According to HSE06 hybrid DFT, the (011) surface of AgNb3O8 in Ibam (ending in O over O, from the bulk band edges) has a CBM depth below vacuum of 5.3 eV.
According to SOGGA, the (010) surface of InGaSe3 in Cc (6.0 Å film) has a CBM depth below vacuum of 4.3 eV.
At the r2SCAN+rVV10 level, a (0001)-oriented trigonal Mo3Se4S2 surface in P3m1 (top layer Se, then Mo, Se and S, from the bulk band edges) shows a CBM depth below vacuum of 4.8 eV.
According to HSE06 hybrid DFT, a (01-12)-oriented rhombohedral Sr3Nb2O8 surface in R-3m (top layer O, then SrO, from the bulk band edges) has a CBM depth below vacuum of 1.1 eV.
According to r2SCAN+U, a (210)-oriented cubic K2NaMoF6 surface in Fm-3m (top layer half a plane of K2F2, then NaMoF4, from the bulk band edges) has a CBM depth below vacuum of 0.0 eV.
According to r2SCAN+SOC, a (100)-oriented tetragonal Sr2Sb2Te surface in I4/mmm (4.3 Å film) has a CBM depth below vacuum of 3.1 eV.
At the HSE06 hybrid DFT level, a (001)-oriented antiferroelectric lead zirconate surface (top layer O, then O and 2 Zr, from the bulk band edges) shows a CBM depth below vacuum of 1.8 eV.
According to HSE06 hybrid DFT, the (213) surface of TbPS4 in I41/acd (ending in S (out of PS) over 2 S (out of Tb2S2), S, 2 S, 2 Tb (out of Tb2S2), P (out of PS) and P3S3, from the bulk band edges) (remark: 4f levels left out) has a CBM depth below vacuum of 3.9 eV.
According to HSE06 hybrid DFT, a (110)-oriented orthorhombic Ho3GaS6 surface in Cmc2_1 (top layer S, then Ho, S and S, from the bulk band edges) (remark: 4f levels left out) has a CBM depth below vacuum of 3.4 eV.
At the r2SCAN+U level, a (100)-oriented triclinic Ca3Cr3(PO4)4 surface in P-1 (top layer Ca, then O, from the bulk band edges) shows a CBM depth below vacuum of 0.9 eV.
At the r2SCAN+U level, a (001)-oriented monoclinic K2NiZr2F12·6H2O surface in P2_1/c (top layer H, then 2 F, from the bulk band edges) shows a CBM depth below vacuum of 2.5 eV.
At the r2SCAN meta-GGA level, a (01-15)-oriented rhombohedral ordered Sr0.5Ca0.5F2 surface in R-3m (top layer F, then Ca, from the bulk band edges) shows a CBM depth below vacuum of 0.1 eV.
At the HSE06 hybrid DFT level, a (100)-oriented beta-aluminum titanate surface (top layer Al2TiO5, then Al2TiO5, from the bulk band edges) shows a CBM depth below vacuum of 2.7 eV.
According to r2SCAN meta-GGA, a (001)-oriented monoclinic Ba2YAlO5 surface in P2_1/c (top layer O, then O and Ba, from the bulk band edges) has a CBM depth below vacuum of 1.0 eV.
At the TASK level, a (010)-oriented monoclinic Mg2Cd2STe3 surface in Cm (8.9 Å film) shows a CBM depth below vacuum of 2.6 eV.
At the r2SCAN+rVV10 level, a (001)-oriented tetragonal Ga2SiTe surface in I-42d (top layer half a plane of Ga, then SiTe, from the bulk band edges) shows a CBM depth below vacuum of 3.7 eV.
According to HSE06 hybrid DFT, a (001)-oriented tetragonal Ag3CuIn4Te8 surface in P-4 (top layer half a plane of Te, then AgIn, 2 Te, AgIn, 2 Te and CuIn, from the bulk band edges) has a CBM depth below vacuum of 3.8 eV.
At the HSE06 hybrid DFT level, a (110)-oriented tetragonal NaAuC2 surface in P4/mmm (5.3 Å film) shows a CBM depth below vacuum of 3.2 eV.
According to r2SCAN meta-GGA, a (01-1)-oriented triclinic LiMgInMo3O12 surface in P-1 (top layer 3 O, then 2 O and LiMgInO, from the bulk band edges) has a CBM depth below vacuum of 3.8 eV.
At the DFT (PBEsol) level, the (110) surface of CaYAuSn in F-43m (5.2 Å film) shows a CBM depth below vacuum of 3.1 eV.
At the HISS+SOC level, a two-dimensional crystal of WSTe shows a CBM depth below vacuum of 3.6 eV.
According to HSE06 hybrid DFT, a (111)-oriented rock-salt manganese telluride surface in Fm-3m (top layer half a plane of Mn, then Te, from the bulk band edges) has a CBM depth below vacuum of 4.7 eV.
At the r2SCAN+rVV10 level, a (105)-oriented tetragonal Ag3InGa2Se6 surface in I-4 (top layer Se, then Ga and Se, from the bulk band edges) shows a CBM depth below vacuum of 5.0 eV.
At the r2SCAN+D4 level, a (010)-oriented monoclinic Mg2AgInS4 surface in Cm (10.1 Å film) shows a CBM depth below vacuum of 4.1 eV.